First-principles data

tetragonal Cu₄(SO₄)Te [P4/n, #85]
functional: r2SCAN+rVV10
unit cell volume (20 atoms): 276.2 Å³
volume per atom: 13.81 Å³

hexagonal Ti₅Sn₂B₈ [P-6m2, #187]
functional: r²SCAN
unit cell volume (Z = 1): 165.2 Å³

rhombohedral TaZr₃SnO₁₀ [R3m, #160]
functional: GGA-PBEsol
unit cell volume (hexagonal axes): 496.5 Å³
number of atoms in the cell: 45

rhombohedral Zr₉Sn₄C₆ [R-3m, #166]
functional: r²SCAN
unit cell volume (hexagonal axes): 963.3 Å³
number of formula units Z: 3

HfZr2TiO8 [Pmm2]
functional: GGA-PBEsol
unit cell volume (12 atoms): 124.3 Å³
volume per atom: 10.36 Å³

rhombohedral ordered In₀.₄Ga₀.₄Al₀.₂P [R3m, #160]
functional: GGA-PBEsol
unit cell volume (hexagonal axes, 30 atoms): 667.2 Å³

hexagonal Ti₂SnP [P6₃/mmc, #194]
functional: SCAN
unit cell volume (8 atoms): 142.6 Å³

tetragonal Hf₄CoPd [P4/mmm, #123]
functional: GGA-PBEsol
unit cell volume (Z = 1): 107.6 Å³
volume per atom: 17.94 Å³

monoclinic Ca₂BC₂N₂(CN) [Cm, #8]
functional: r²SCAN
unit cell volume (Z = 2): 281.5 Å³

monoclinic LiLu₂CuSe₄ [P2/m, #10]
functional: r2SCAN+rVV10
unit cell volume: 351.7 Å³
number of atoms in the cell: 16
volume per atom: 21.98 Å³

Ti5Fe4Ni [P4/mmm]
functional: HSEsol
unit cell volume: 124.0 Å³
number of atoms in the cell: 10

monoclinic TaSbO₅ [P2/m, #10]
functional: MACE-MPA-0 (machine-learned potential)
unit cell volume (Z = 2): 199.3 Å³

tetragonal Y₄Ag₃Cd [P4/mmm, #123]
functional: PET-MAD-S 1.6 (machine-learned potential)
unit cell volume: 195.5 Å³
number of formula units Z: 1

tetragonal KTlCu₂F₆ [I422, #97]
functional: r2SCAN+U
unit cell volume: 276.8 Å³
number of formula units Z: 2
volume per atom: 13.84 Å³

tetragonal CoGaAl [P4mm, #99]
functional: r²SCAN
unit cell volume (Z = 4): 160.2 Å³
volume per atom: 13.35 Å³

hexagonal CaCeRhAs₂ [P6₃mc, #186]
functional: r²SCAN
unit cell volume (Z = 2): 228.0 Å³
volume per atom: 22.80 Å³

orthorhombic TaWCo₆ [Pmm2, #25]
functional: GGA-PBEsol
unit cell volume (8 atoms): 91.46 Å³

trigonal RhCu [P3m1, #156]
functional: GGA-PBEsol
unit cell volume: 50.55 Å³
number of atoms in the cell: 4
volume per atom: 12.64 Å³

triclinic SnGe₃O₄ [P1, #1]
functional: r2SCAN+rVV10
unit cell volume: 131.4 Å³
number of formula units Z: 1

rhombohedral Bi₃Te₄ [R-3m, #166]
functional: rVV10
unit cell volume (hexagonal axes): 756.6 Å³
number of atoms in the cell: 21
volume per atom: 36.03 Å³

otavite (CdCO₃)
functional: WC
unit cell volume (hexagonal axes): 341.4 Å³
number of atoms in the cell: 30

hexagonal Dy₃FeGaS₇ [P6₃, #173]
functional: GGA-PBE
unit cell volume: 482.2 Å³
number of formula units Z: 2
volume per atom: 20.09 Å³

hexagonal ordered Zr₀.₅Hf₀.₅Ga₂ [P6/mmm, #191]
functional: GGA-PBEsol
unit cell volume (6 atoms): 102.6 Å³

orthorhombic ordered Si₀.₅Ge₀.₅ [Pmma, #51]
functional: GGA-PBEsol
unit cell volume (4 atoms): 85.78 Å³

A15 V₃Ge
functional: r²SCAN
unit cell volume (Z = 2): 106.2 Å³

tetragonal NbMnSi [P4/nmm, #129]
functional: r²SCAN
unit cell volume (Z = 2): 85.08 Å³

MgCdPo2 [R3m]
functional: r2SCAN+rVV10
unit cell volume (hexagonal axes, 12 atoms): 444.4 Å³

Ga2Al5P4Sb3 [R3m]
functional: SevenNet-l3i5 (machine-learned potential)
unit cell volume (hexagonal axes, 42 atoms): 1025 Å³

tetragonal Al₃Ga₂N₅ [I-4m2, #119]
functional: GGA-PBEsol
unit cell volume: 216.6 Å³
number of formula units Z: 2

Al2Ge4O11 [P-1]
functional: r2SCAN+D3(BJ)
unit cell volume (Z = 1): 229.1 Å³

rhombohedral YScO₃ [R3c, #161]
functional: GGA-PBEsol
unit cell volume (hexagonal axes): 378.7 Å³
number of formula units Z: 6
volume per atom: 12.62 Å³

PtS2 [P63/mmc]
functional: PBE+D3(BJ)
unit cell volume (6 atoms): 105.3 Å³
volume per atom: 17.56 Å³